DFT results

Within optB88-vdW, K2VBr3F [Immm] (remark: not the ground state) is found to have a maximum local spin moment of 2.627 Bohr magnetons.
Within hybrid DFT (HSE06), GdGa3O6 [R3, rhombohedral] (-1.2% strain applied along the [0001] axis) is found to have a maximum local spin moment of 6.911 Bohr magnetons, a strain energy of 1.059 meV atom⁻¹ and a longitudinal stress in uniaxial tension (+) or compression (−) of -2.635 GPa.
CdMn2TiO6 [R3, rhombohedral] (fixed CdMn2SnO6 cell) was studied in PBEsol+U, where its maximum local spin moment equals 4.580 Bohr magnetons.
Within HSE12s, V2Sn2S3Se5 [Cm, monoclinic] is found to have a maximum local spin moment of 1.663 Bohr magnetons.
Within DFT (r2SCAN), CrGeF6 [P-1, triclinic] (fixed CuGeF6 cell) is found to have a maximum local spin moment of 3.343 Bohr magnetons.
RbCeS2 [R-3m, rhombohedral] (+2.4% strain applied along the [1-100] axis) was studied in hybrid DFT (HSE06), where its maximum local spin moment equals 0.985 Bohr magnetons, its strain energy equals 3.361 meV atom⁻¹ and its longitudinal stress in uniaxial tension (+) or compression (−) equals 1.611 GPa.
Within rVV10, CrAlS3 [Cmc21, orthorhombic] (fixed CrAlSe3 cell) is found to have a maximum local spin moment of 2.912 Bohr magnetons.
Within DD-RSH-CAM, Rb3MnO4 [I-42m, tetragonal] (fixed K3MnO4 cell) is found to have a maximum local spin moment of 2.499 Bohr magnetons.
K2TiFeO6 [P4mm, tetragonal] was studied in DFT (r2SCAN), where its maximum local spin moment equals 2.115 Bohr magnetons.
Within PBE0, H4CrO2Cl2 [C2/m] (spins parallel) is found to have a maximum local spin moment of 3.700 Bohr magnetons.
RbCr5S8 [C2/m] (+1.5% biaxial strain in the (001) plane, other dimensions held) was studied in DFT (r2SCAN), where its maximum local spin moment equals 3.098 Bohr magnetons, its strain energy equals 4.235 meV atom⁻¹ and its ⟨σ∥⟩ (tension positive) equals 2.400 GPa.
Ba3Mn2O8 [R-3m, rhombohedral] was studied in PBEsol+U, where its maximum local spin moment equals 1.848 Bohr magnetons.